At the PET-OMat-S (machine-learned potential) level, MgYNi2Bi2 [P-3m1] shows a lowest zone-centre optic mode frequency (negative when imaginary) of 55.33 cm-1.

At the r2SCAN meta-GGA level, BaHgO2 [P6_322] shows a hole eff. mass (ab plane) of 3.9 m₀ and a mh* (∥ c) of 1.4 m₀.

At the PBE0 level, Al on Hf's site next to Ta on Hf's site in HfO2 [Pca21] (remark: some electrons of Al_Hf–Ta_Hf(-6) may be the host's own; Al_Hf–Ta_Hf(-6) may not be converged; some electrons of Al_Hf–Ta_Hf(-8) may be the host's own; Al_Hf–Ta_Hf(-8) may not be converged) shows a (−6/−8) CTL above the VBM of 6.34 eV.

At the r²SCAN+U level, Fe4MgO8Zn [R3m] shows a D_calc of 4.92 g cm⁻³ and a decomposition energy (negative if stable) of 7 meV per atom.

According to r²SCAN+rVV10, the (010) facet of Ba(OH)2·H2O [Pmc2_1] (outermost layer OH, subsurface 2 H, from the bulk band edges) has a conduction band minimum below the vacuum level of 0.90 eV.

According to r²SCAN+U shifted to the HSE06 gap, FeGaO3 [P1] has a direct absorption edge (α = 1 μm⁻¹) of 3.81 eV, a calculated onset energy in excess of the band gap Eg of 0.24 eV, a direct absorption edge (α = 10 μm⁻¹) of 4.00 eV, a direct optical absorption coefficient α at λ = 589 nm of 0.00 per μm and a η_max of an ideal 0.5 μm thick solar cell (direct transitions only) of 0.4 %.

According to r²SCAN+rVV10, fluorite CaF2 (110) deposited on cubic Cu3NbS4 (110) has a shortest film–substrate distance of 1.96 angstrom.

At the r2SCAN meta-GGA level, La2Pt3 [Fdd2] shows a ρ × λ (worst axis) of 37.7 ×10⁻¹⁶ Ω m².

According to r2SCAN meta-GGA, the (110) facet of Al5Gd3O12 garnet has a surface energy γ of 2.09 J/m2.

At the r2SCAN meta-GGA level, NiScSi [Pnma] shows an rms Fermi velocity √⟨v_F²⟩ of 0.39 ×10⁶ m/s, an Allen–Dynes logarithmically averaged phonon energy of 20 meV, a ħω̄_2 of 24 meV, an Eliashberg function moment 2∫ω α²F(ω) dω of 200 meV², a phonon energy at 50% of the integrated e-ph coupling strength λ of 20 meV and a high-energy cut-off of the phonon spectrum of 49 meV.

At the r2SCAN meta-GGA level, bilayer perovskite O7Rh2Sr3 shows a DOS(EF) of 0.37 per eV per atom.

At the r²SCAN + spin-orbit coupling level, hole-type charge carriers in SrCl2·6H2O [P321] shows a maximum S²σ/τ at 300 K of 12 ×10¹⁰ W/(m K² s), a maximum S²σ/τ at 600 K of 17 ×10¹⁰ W/(m K² s) and a maximum S²σ/τ at 900 K of 17 ×10¹⁰ W/(m K² s).